DFT results

With vdW-DF3-opt2, we obtain for demicheleite-(Cl) (bismuth sulfochloride) a cell volume V of 306.4 Å³, a number of atoms in the cell of 12 and a volume per atom of 25.53 Å³.

With r2SCAN, we obtain for epsilon-ditungsten carbide a cell volume V of 112.2 Å³ and a number of formula units Z of 3.

Calculations on ordered SnS0.2Se0.8 in C2/m, No. 12 with PBEsol yield a cell volume V (20 atoms) of 515.4 Å³.

Calculations on calomel (mercurous chloride) with rev-vdW-DF2 yield a cell volume V of 223.6 Å³, a number of atoms in the cell of 8 and a volume per atom of 27.95 Å³.

With PW91, we obtain for B2 TiAu in Pm-3m, No. 221 a cell volume V (2 atoms) of 34.94 Å³.

With HSE06, we obtain for discandium carbide in P-3m1, No. 164 a cell volume V (Z = 1) of 53.87 Å³.

Calculations on LuPd2B2C in I4/mmm, No. 139 with r2SCAN yield a cell volume V (Z = 2) of 148.9 Å³ and a volume per atom of 12.41 Å³.

With PBE+D3(BJ), we obtain for As4SeS in P-3m1, No. 164 (remark: doubtful: it relaxed to a cell whose proportions differ from the given one's by over 8%) a cell volume V of 247.1 Å³, a number of formula units Z of 2 and a volume per atom of 20.60 Å³.

With HSE06, we obtain for Ag2SbAlTe4 in C2, No. 5 a cell volume V of 545.0 Å³ and a number of atoms in the cell of 16.

With PBE, we obtain for half-Heusler ThNiSn a cell volume V of 285.6 Å³, a number of atoms in the cell of 12 and a volume per atom of 23.80 Å³.

With rev-vdW-DF2, we obtain for SbB2N3 in P-6m2, No. 187 a cell volume V of 124.8 Å³ and a number of formula units Z of 2.

Calculations on HoAuCd in P-62m, No. 189 with r2SCAN yield a cell volume V (Z = 3) of 199.8 Å³ and a volume per atom of 22.20 Å³.

Calculations on WCoNi2Al4 in P4/mmm, No. 123 with PBEsol yield a cell volume V (Z = 1) of 100.7 Å³ and a volume per atom of 12.59 Å³.

With PET-OMat-S (machine-learned potential), we obtain for colquiriite LiCAF a cell volume V (18 atoms) of 217.3 Å³.

Calculations on LaRuSi2 in P21/m, No. 11 with r2SCAN yield a cell volume V of 153.1 Å³ and a number of atoms in the cell of 8.

Calculations on Cs2Lu2Sn3O10 in C2/m, No. 12 with r2SCAN yield a cell volume V (34 atoms) of 661.3 Å³.

Calculations on strontium hydride fluoride in P4/nmm, No. 129 with GAM yield a cell volume V (6 atoms) of 102.5 Å³.

Calculations on wurtzite CdS in P63mc with r2SCAN yield a cell volume V of 101.9 Å³, a number of atoms in the cell of 4 and a volume per atom of 25.47 Å³.

With r2SCAN+rVV10, we obtain for K2SrTe in I4/mmm a cell volume V (24 atoms) of 1352 Å³.

With r2SCAN+rVV10, we obtain for CaGeBi in Cmcm, No. 63 a cell volume V (12 atoms) of 322.8 Å³.

With PET-OMat-S+D3(BJ) (machine-learned potential), we obtain for FeO4 in I-42m, No. 121 a cell volume V of 165.5 Å³, a number of atoms in the cell of 10 and a volume per atom of 16.55 Å³.

With PBEsol, we obtain for La2PtPd2 in Immm a cell volume V (Z = 2) of 220.9 Å³.

Calculations on CuAl3As2Se2 in P-4m2 with PBEsol+U yield a cell volume V of 178.0 Å³ and a number of atoms in the cell of 8.

With r2SCAN, we obtain for SrRhIrP2 in I-4m2, No. 119 a cell volume V of 185.7 Å³ and a number of formula units Z of 2.

With r2SCAN, we obtain for Sn4S5 in I4/m a cell volume V (Z = 2) of 440.3 Å³ and a volume per atom of 24.46 Å³.

Calculations on PbSnSe2 in P4/mmm with PET-OMat-S (machine-learned potential) yield a cell volume V of 115.9 Å³ and a number of formula units Z of 1.

Calculations on x-dicalcium silicate with r2SCAN yield a cell volume V (Z = 8) of 794.1 Å³.

Calculations on Na2Cr2PaS6 in C2/m with r2SCAN yield a cell volume V of 470.4 Å³ and a number of atoms in the cell of 22.

Calculations on aluminum arsenate in P21, No. 4 with PBEsol yield a cell volume V of 200.5 Å³ and a number of atoms in the cell of 12.

Calculations on Cu2SiS3 in Imm2, No. 44 with PBEsol yield a cell volume V (Z = 2) of 204.9 Å³.

Calculations on Ta2BP in R-3m, No. 166 with r2SCAN+rVV10 yield a cell volume V (hexagonal axes) of 168.3 Å³, a number of formula units Z of 3 and a volume per atom of 14.03 Å³.

With r2SCAN, we obtain for Ba4Pd2Pt in I-42d a cell volume V (28 atoms) of 929.9 Å³ and a volume per atom of 33.21 Å³.